Computed values

vdW-DF2 gives Ti7Fe4Co2 (space group #12) (remark: another spin order may be lower) a total magnetic moment of 2.49 μB per formula unit.
DFT-r2SCAN gives Cs2TlGdO4 (space group #4) (remark: the magnetic order is undecided) a total magnetic moment of 7.00 μB per formula unit.
DFT-r2SCAN gives HfMnPt6 (space group #123) a total magnetic moment of 5.0 μB per formula unit.
DFT-r2SCAN predicts that BaNi2CoO6 (space group #149) (remark: the magnetic order is undecided) has a total magnetic moment of 1.0 μB per formula unit.
DFT-PBE predicts that BaSrTbTaO6 (space group #216) (remark: another spin order may be lower) has a total magnetic moment of 6.0 μB per formula unit.
optB86b-vdW gives PI3·H2O (space group #8) a total magnetic moment of 0.00 μB per formula unit.
PBEsol+SOC gives Zr3CrSe6 (space group #148) (remark: another spin order may be lower) a total magnetic moment of 3.85 μB per formula unit.
r²SCAN+U predicts that Li2Co(PO4)F (space group #62) has a total magnetic moment of 0.00 μB per formula unit.
r²SCAN+rVV10 gives Hg2ZnI2Br4 (space group #21) a total magnetic moment of 0.00 μB per formula unit.
rVV10 predicts that MnZnCl4 (space group #12) (remark: another spin order may be lower) has a total magnetic moment of 5.00 μB per formula unit.
r²SCANh predicts that CaSnN2 (space group #166) has a total magnetic moment of 0.00 μB per formula unit.
DFT-HSE06 predicts that LiNiAsO4 (space group Imma) has a total magnetic moment of 0.00 μB per formula unit.
DFT-PBEsol predicts that MgGdCo4 (space group F-43m) (remark: not the ground state) has a total magnetic moment of 11.43 μB per formula unit.
DFT-r2SCAN predicts that EuFeOSe (space group #36) has a total magnetic moment of 0.00 μB per formula unit.
optB88-vdW gives Al2Te2Se (space group #36) a total magnetic moment of 0.00 μB per formula unit.
r²SCAN+rVV10 predicts that GaSeI (space group #29) has a total magnetic moment of 0.00 μB per formula unit.